Q: What does SevenNet-0 (machine-learned potential) give for cubic Li₃Bi?
A: The volume of the unit cell is 301.1 Å³, the number of formula units Z is 4 and the volume per atom is 18.82 Å³.

Task: estimate the HSE06 result for TaNbMo₃ in I4mm.
Answer: unit-cell volume (Z = 2) 162.7 Å³

Task: estimate the r²SCAN+rVV10 result for Ba₃As₂ in Cmcm.
Answer: unit cell volume 791.0 Å³ and number of formula units Z 4

Q: What does PBEsol give for CaMgGe₃ in Pmn2₁?
A: The unit cell volume is 242.7 Å³, the number of formula units Z is 2 and the volume per atom is 24.27 Å³.

Task: estimate the HISS result for Mg5S4Se in I4/mmm.
Answer: cell volume (20 atoms) 360.8 Å³

Q: What does r²SCAN give for Ba₃Zn₂Al₄ in P-6m2?
A: The unit cell volume (18 atoms) is 551.5 Å³ and the volume per atom is 30.64 Å³.

Q: What does PBE give for ZrAl3-type MnPd₃?
A: The unit cell volume (16 atoms) is 242.3 Å³ and the volume per atom is 15.14 Å³.

Q: What does HSEsol give for defect chalcopyrite CdAl2S4 in I-4?
A: The cell volume V (14 atoms) is 311.9 Å³ and the volume per atom is 22.28 Å³.

Task: estimate the r²SCAN result for LaSnO2Br in Cm.
Answer: cell volume (30 atoms) 638.3 Å³ and volume per atom 21.28 Å³

Q: What does PET-OMat-S (machine-learned potential) give for Ti₂ZrMoC₄ in C2/m?
A: The unit cell volume is 173.8 Å³, the number of formula units Z is 2 and the volume per atom is 10.86 Å³.

Task: estimate the LAK result for KGeAsCl₂ in P-6m2.
Answer: conventional cell volume 146.3 Å³ and number of atoms in the cell 5

Task: estimate the r²SCAN result for LaRuPd₂Ga₄ in R-3m.
Answer: cell volume (hexagonal axes, 24 atoms) 426.0 Å³ and volume per atom 17.75 Å³